Calculated properties

CsRbCaClI3 (No. 44) was studied in PBEsol, where its unit cell volume (14 atoms) equals 606.0 Å³. ZrTiC (No. 160) was studied in MACE-MPA-0 (machine-learned potential), where its volume of the conventional unit cell (hexagonal axes) equals 136.0 Å³, its number of formula units Z equals 3 and its volume per atom equals 15.12 Å³. Within HSE06, Cu2MgSiSe4 (No. 31) is found to have a cell volume V (Z = 2) of 356.8 Å³. Zn5SSe4 (No. 160) was studied in r2SCAN, where its unit cell volume (hexagonal axes) equals 662.5 Å³ and its number of formula units Z equals 3. Within r2SCAN, Sr2Mn4GeP3 (No. 12) is found to have a conventional cell volume (Z = 4) of 793.6 Å³. Na4LiAlO4 (No. 15) was studied in PBE, where its unit cell volume equals 522.0 Å³, its number of atoms in the cell equals 40 and its volume per atom equals 13.05 Å³. Within HSE06, MgAg2SiSSe3 (No. 8) is found to have a volume of the unit cell (16 atoms) of 390.9 Å³. KSnAs (P63mc) was studied in PET-MAD-S 1.6 (machine-learned potential), where its unit cell volume (Z = 2) equals 188.7 Å³. Within r2SCAN, CrRh4 (No. 87) is found to have a unit cell volume of 136.4 Å³, a number of formula units Z of 2 and a volume per atom of 13.64 Å³. YScTa2Ir4SbP3 (No. 6) was studied in r2SCAN, where its cell volume equals 224.2 Å³ and its number of atoms in the cell equals 12. Au2Si (No. 225) was studied in PET-MAD-S 1.6 (machine-learned potential), where its volume of the conventional unit cell (12 atoms) equals 217.1 Å³. Within r2SCAN, NiAs-type barium oxide (No. 194) is found to have a volume of the conventional unit cell (Z = 2) of 84.68 Å³. Within SevenNet-l3i5 (machine-learned potential), Fe3Al2Si (No. 164) is found to have a unit cell volume of 67.36 Å³, a number of atoms in the cell of 6 and a volume per atom of 11.23 Å³. Within r2SCAN+rVV10, KSc4Zr4Nb2C9F2 (No. 166) is found to have a unit-cell volume (hexagonal axes) of 849.4 Å³ and a number of atoms in the cell of 66. Within PBE, ReBe2 (No. 227) is found to have a unit cell volume of 236.4 Å³ and a number of atoms in the cell of 24. Within vdW-DF3-opt2, Mo (Im-3m) is found to have a volume of the conventional unit cell (2 atoms) of 31.12 Å³.